6H-ZnSe, (101̄0) slab, terminated by ZnSe over ZnSe; r2SCAN meta-GGA; E_vac − EF 4.16 eV [observed: ZnSe (F-43m): work function 4.84 eV]
Pr₂Ni₂Cd (P4/mbm), (100) slab, terminated by Pr over Ni; r2SCAN meta-GGA; E_vac − EF 2.72 eV
Fe3Ge (Pm-3m), (100) surface, ending in 2 Fe over FeGe; r2SCAN meta-GGA; E_vac − EF 4.69 eV
ScFe₆Ge₆ (P6/mmm), (101̄0) slab, terminated by ScFe₂Ge₂ over 2 Ge; r2SCAN meta-GGA; E_vac − EF 4.06 eV
HfZn (Pm3̄m), (111) slab; DFT (PBEsol); E_vac − EF 4.03 eV
MoBe₁₂ (I4/mmm), (110) slab, terminated by half a layer of Be over 2 Be and 2 Be; r2SCAN meta-GGA; E_vac − EF 4.90 eV
Sr₅Cd₂Sb₅F (Cmcm), (001) slab, terminated by half a layer of Sb over Sr; r²SCAN+rVV10; E_vac − EF 3.70 eV
BiIrSe₂ (R3̄m), (011̄2) slab; r²SCAN+rVV10; E_vac − EF 4.58 eV
ThAu2 (P6/mmm), (10-10) surface, ending in half a plane of Au over Au; r2SCAN meta-GGA; E_vac − EF 4.38 eV
Ca2MgPd3 (R-3m), (20-25) surface; r2SCAN meta-GGA; E_vac − EF 3.07 eV
MoCoGe, (001) slab, film thickness ~14 Å, plane indexed on the ordered lattice; r2SCAN meta-GGA; E_vac − EF 4.43 eV
HfIr₅Al₄ (P4/mmm), (110) slab, t_film = 4.2 Å; DFT (PBEsol); E_vac − EF 4.81 eV
Mo₂SSeTe₂, neutral Mo-site vacancy (next to 1 S, 2 Se and 3 Te) in a sheet, 36-atom supercell; DFT (PBEsol) (remark: doubtful); E_vac − EF 4.81 eV
Ti₃SnC (Cmcm), (011) slab; r2SCAN meta-GGA; E_vac − EF 3.83 eV
V2Fe4ZnSi (P4/mmm), (111) surface; r2SCAN meta-GGA; E_vac − EF 4.29 eV
Gd5Au2Sb (I4/mcm), (101) surface, ending in Gd over Gd and Gd; r2SCAN meta-GGA; E_vac − EF 3.04 eV
Pt₇Zn₁₂ (Pbam), (100) slab, terminated by Zn over 3 Zn; r2SCAN meta-GGA; E_vac − EF 4.49 eV
Y₄Ni₂GaGe₄ (C2/m), (100) slab, nonmagnetic calculation; r2SCAN meta-GGA; E_vac − EF 4.18 eV
LaMg₅Ga₂ (Immm), (010) slab; r2SCAN meta-GGA; E_vac − EF 3.22 eV
BaLa₂Pt (R3̄m), (112̄0) slab, t_film = 4.2 Å; r²SCAN+SOC; E_vac − EF 2.56 eV
Ba₂PtAl (R3m), (112̄0) slab, t_film = 4.4 Å; HSEsol; E_vac − EF 2.46 eV
LiPd3H4 (Pbam), (021) surface; r2SCAN meta-GGA; E_vac − EF 4.61 eV
Ti₂TaRu₆Al₃ (P3̄m1), (101̄0) slab, t_film = 11.1 Å; r2SCAN meta-GGA; E_vac − EF 4.17 eV
Ti₄C₃N (R3̄m), (0001) slab, terminated by half a layer of N over Ti; r2SCAN meta-GGA; E_vac − EF 5.17 eV